Calculated properties

Within DFT-PBE, Li2ScCu2Al intermetallic (P4mm, tetragonal) is found to have a unit cell volume (12 atoms) of 187.8 Å³ and a volume per atom of 15.65 Å³.

Within DFT-PBEsol, Ta2TiMo3 intermetallic (P4/mmm, tetragonal) is found to have a unit cell volume of 96.04 Å³ and a number of atoms in the cell of 6.

Within DFT-PBEsol, Sn2ZnO3 (tin zinc oxide) (C2/m, monoclinic) is found to have a unit cell volume of 381.5 Å³ and a number of atoms in the cell of 24.

Within DFT (LDA), CdI2-type hafnium diselenide is found to have a conventional cell volume of 69.47 Å³ and a number of formula units Z of 1.

Within r2SCAN+U, KLiCeI5 (potassium lithium cerium iodide) (C2/c, monoclinic) is found to have a unit cell volume (32 atoms) of 1455 Å³.

Within DFT-PBEsol, Ag8B3C (Pm-3m) is found to have a conventional cell volume of 169.2 Å³ and a number of atoms in the cell of 12.

Within DFT (r2SCAN), monoclinic zirconium dioxide (P2_1/c, monoclinic) is found to have a volume of the conventional unit cell of 141.7 Å³ and a number of atoms in the cell of 12.

La2PtGe3 (lanthanum platinum germanide) (Imm2, orthorhombic) was studied in HISS, where its conventional cell volume equals 274.6 Å³ and its number of atoms in the cell equals 12.

LaAlP2 (lanthanum aluminum phosphide) (Pnma, orthorhombic) was studied in DFT (r2SCAN), where its unit cell volume (16 atoms) equals 364.5 Å³.

Within DFT (r2SCAN), CaSiSeO6 (P312) is found to have a cell volume V of 99.38 Å³, a number of formula units Z of 1 and a volume per atom of 11.04 Å³.

Within DFT (r2SCAN), Cd3AsI3 (Amm2, orthorhombic) is found to have a unit cell volume of 532.8 Å³, a number of atoms in the cell of 14 and a volume per atom of 38.06 Å³.

Within DFT (r2SCAN), La2Cu3 intermetallic (Cmcm, orthorhombic) is found to have a volume of the conventional unit cell (Z = 4) of 449.0 Å³ and a volume per atom of 22.45 Å³.

Within DFT-PBE, beta-silicon nitride is found to have a unit cell volume (Z = 2) of 150.1 Å³.

Within DFT-PBEsol, pyrite-type platinum diantimonide (Pa-3, cubic) is found to have a unit-cell volume of 269.5 Å³, a number of atoms in the cell of 12 and a volume per atom of 22.46 Å³.

Within r2SCAN+rVV10, NiP8 (nickel phosphide) (C2/m, monoclinic) is found to have a unit-cell volume (Z = 4) of 636.8 Å³.

HgCd2 intermetallic (P-3m1, trigonal) was studied in r2SCAN+rVV10, where its cell volume (Z = 1) equals 65.94 Å³.

Within DFT (r2SCAN), Gd3VO6 (gadolinium vanadium oxide) (Cmc2_1, orthorhombic) is found to have a volume of the conventional unit cell of 559.2 Å³ and a number of atoms in the cell of 40.

Within PET-MAD-S 1.6 (machine-learned potential), BaCdPF (P4/nmm, tetragonal) is found to have a cell volume V of 179.8 Å³ and a number of atoms in the cell of 8.

Ga3Al2BN6 (Cm, monoclinic) was studied in PET-OMAD-S (machine-learned potential), where its unit cell volume equals 242.5 Å³ and its number of atoms in the cell equals 24.

Within r2SCAN+rVV10, TlSrBiCl6 (thallium strontium bismuth chloride) (P3, trigonal) is found to have a cell volume V (Z = 1) of 235.2 Å³ and a volume per atom of 26.13 Å³.

SrMo2O7 (strontium molybdenum oxide) (P-1, triclinic) was studied in DFT (r2SCAN), where its conventional cell volume equals 576.8 Å³, its number of atoms in the cell equals 40 and its volume per atom equals 14.42 Å³.

ordered PtSi0.75Ge0.25 (R3m, rhombohedral) was studied in PET-OMAD-S (machine-learned potential), where its unit cell volume (hexagonal axes, 24 atoms) equals 361.4 Å³.

orthorhombic calcium manganite was studied in DFT (LDA) (remark: not the ground state), where its volume of the conventional unit cell equals 198.2 Å³, its number of atoms in the cell equals 20 and its volume per atom equals 9.910 Å³.

spinel tin nitride (Fd-3m, cubic) was studied in optB88-vdW, where its conventional cell volume equals 780.8 Å³ and its number of formula units Z equals 8.